Co₂La₂SiC (Immm)
functional: r2SCAN meta-GGA
plasma frequency: 2.02 eV
rms Fermi velocity: 2.33 ×10⁵ m/s
resistivity times mean free path: 32.2 ×10⁻¹⁶ Ω m²
lowest plasma frequency: 1.29 eV
highest plasma frequency: 2.83 eV
resistivity times mean free path along best axis: 18.3 ×10⁻¹⁶ Ω m²

Na₂Cu₂P₂O₇F₂ (C2/c)
functional: HSE06 hybrid DFT
electronic permittivity: 2.57
refractive index: 1.60
birefringence: 0.041
reflectance below the gap: 0.054
electronic polarisability: 14.3 Å³ per formula unit

NbC (100)/monolayer SnO junction
functional: r2SCAN+rVV10
unrelaxed work of separation: 0.670 J/m²
spacing: 2.993 Å
work function of the contact: 3.682 eV
change of vacuum level on adding the sheet: -0.193 eV

CuYSrS₃ (Pnma)
functional: r2SCAN shifted to the HSE06 gap
computed onset above band gap: 0.62 eV
onset of direct absorption at 10 per μm: 3.94 eV
direct absorption at 589 nm: 0.00 per μm
efficiency of an ideal solar cell 0.5 μm thick by direct absorption: 5.7 %